DFT results

1. CaIrGe2 (Immm): r2SCAN volume of the conventional unit cell 619.5 Å³, number of atoms in the cell 32, volume per atom 19.36 Å³
2. KZr5Se6 (P-6m2): r2SCAN volume of the conventional unit cell 259.0 Å³, number of atoms in the cell 12
3. Ta2Al3C4 (P63/mmc): PBE volume of the conventional unit cell 203.3 Å³, number of atoms in the cell 18
4. FePd (R-3m): PBEsol volume of the conventional unit cell (hexagonal axes) 79.40 Å³, number of formula units Z 3, volume per atom 13.23 Å³